First-principles data

Compound & Case & Functional & Remark & Result \\
\hline
a-Si40N40O20 (at.%) & Ge_Si, mean of the individual site values & HSE06 & this method missed its lab check in oxides; a learned potential made the glass; often inside a band & vertical charge transition level above the VBM, charge -1 to -2 5.25 eV; E_c − E_vert(-1→-2) -0.55 eV \\
a-Al25Hf12.5O62.5 (at.%) & Zr_Al, mean of the individual site values & HSE06 & this method missed its lab check; a learned potential made the glass; only 1 of 6 sites gave a value & vertical charge transition level above the VBM, charge 0 to -1 5.79 eV; E_c − E_vert(0→-1) -0.28 eV \\